First-principles data

compound, space group, theory, crystallographic density Dx [g/cm^3], E_coh per atom [eV per atom], D(EF) [per eV per atom]
Na2Pt2In, P4/mbm, DFT (r2SCAN), 8.61, 3.54, 0.40